DFT results

Calculations on the La_{Zr}-Ca_{Zr} complex in monoclinic O2Zr with r2SCAN (remark: the host may rearrange around Ca_Zr–La_Zr(-1)) yield a metastable charge-state transition level (−1/−2) referenced to the VBM of 1.20 eV.
With r2SCAN, we obtain for MgO6ReSr2 [I4/m] an enthalpy of formation of -2.72 eV atom⁻¹.
Calculations on TeY2Zn2 [P-6m2] with r2SCAN yield a C11 of 119 GPa, a C12 of 42.6 GPa, a C13 of 50.5 GPa, a C33 of 91.2 GPa and a C44 of 46.2 GPa.
With r2SCAN, we obtain for ordered PbZr0.5Ti0.5O3 [P4mm] a minimum Ti–O interatomic distance of 1.74 Å, a minimum Zr–O interatomic distance of 1.97 Å and a minimum Pb–O interatomic distance of 2.51 Å.
With r2SCAN, we obtain for MoFePt6 [P4/mmm] a ħω_p of 2.87 eV, a root-mean-square Fermi velocity of 2.43 ×10⁵ m/s, a bulk resistivity × electron mean free path of 16.5 ×10⁻¹⁶ Ω m², a minimum plasma energy ħω_p of 2.55 eV, a plasma frequency along the direction where it is highest of 3.02 eV and an electrical resistivity times electron mean free path (ρ·λ) for transport along the best axis of 14.9 ×10⁻¹⁶ Ω m².
With r2SCAN, we obtain for LaScSi [I4/mmm] (remark: without LO-TO splitting) a highest optical phonon frequency at Γ of 256 1/cm.
Calculations on monoclinic FOSc with r2SCAN yield a total (electronic + ionic) dielectric constant of 12.3.
With r2SCAN, we obtain for the GaPtSc(001) surface [Pnma] (Sc termination above Pt) an outward shift δz of outer Sc atoms with respect to mid-slab of -0.38 Å.